{"compound": "EuYAgTe₃", "space_group": "Cmcm", "method": "r2SCAN+rVV10", "magnetization M [Bohr magnetons per atom]": 1.2}